Calculated properties

r²SCAN predicts that RbUBr6(11-20) (space group R-3) (slab: large) has an adsorption energy of CO by r2SCAN of -0.17 eV.